Q: What does r2SCAN meta-GGA give for MgPdAu6 (space group Fmmm, no. 69)?
A: The average Mg Bader charge is 1.65 e, the average Pd Bader charge is -0.13 e and the average Au Bader charge is -0.25 e.

Q: What does r2SCAN+rVV10 give for Rb2Ag2USe4 (space group C2/m, no. 12)?
A: The average Rb Bader charge is 0.80 e, the average Ag Bader charge is 0.21 e, the average U Bader charge is 1.96 e and the average Se Bader charge is -1.00 e.

Q: What does r2SCAN meta-GGA give for BaLa4Ag5 (space group P4/mmm, no. 123)?
A: The average Ba Bader charge is 1.10 e, the average La Bader charge is 1.33 e and the average Ag Bader charge is -1.29 e.

Task: estimate the r2SCAN meta-GGA result for TiFePd14 (space group P4/mmm, no. 123).
Answer: average Ti Bader charge 1.61 e, average Fe Bader charge 0.88 e and average Pd Bader charge -0.18 e

Q: What does r2SCAN meta-GGA give for Y3Ir2Al3 (space group Pnma, no. 62)?
A: The average Y Bader charge is 1.62 e, the average Ir Bader charge is -3.82 e and the average Al Bader charge is 0.92 e.

Q: What does r2SCAN meta-GGA give for PdPt2Te4 (space group C2/m, no. 12)?
A: The average Pd Bader charge is -0.08 e, the average Pt Bader charge is -0.41 e and the average Te Bader charge is 0.23 e.

Q: What does r2SCAN+rVV10 give for MnMo6Te6 (space group C2/m, no. 12)?
A: The average Mn Bader charge is 0.94 e, the average Mo Bader charge is 0.45 e and the average Te Bader charge is -0.61 e.

Q: What does r2SCAN meta-GGA give for Sr2Ag3Sn (space group Cm, no. 8)?
A: The average Sr Bader charge is 1.38 e, the average Ag Bader charge is -0.66 e and the average Sn Bader charge is -0.76 e.